First-principles data

DFT-LDA predicts that ScZn2 [P6/mmm] (-1% biaxial strain in the (0001) plane) has a lowest zone-centre optic mode frequency (negative when imaginary) of 122.6 cm-1.
r²SCAN predicts that MoPd7 [I4/mmm] has a ΔEf of -0.06 eV per atom.